Calculated properties

| compound | space group | method | TCR at 300 K [% per K] | 77 K resistivity [μΩ-cm] | resistivity of a 8 nm nanowire along the most favorable of the three axes at 300 K [μΩ-cm] | 300 K current-weighted mean free path of conduction electrons [nm] | Drude lifetime τ_D at T = 300 K [fs] | electron thermal conductivity k_e at 300 K (WF law) [W/mK] |
|---|---|---|---|---|---|---|---|---|
| B1 niobium monocarbide | - | DFT (r2SCAN) | 0.40 | 3.0 | 28 | 3.2 | 3.6 | 31 |
| ε-SnAg3 | - | PBEsol with spin–orbit coupling | 0.34 | 1.9 | 19 | 14 | 13 | 81 |
| LaCuIn | P-62m | DFT (r2SCAN) | 0.34 | 16 | 64 | 4.1 | 10 | 9.8 |
| tetragonal IrRuBaGe2 | #119 | DFT (r2SCAN) | 0.36 | 4.3 | 25 | 9.4 | 16 | 30 |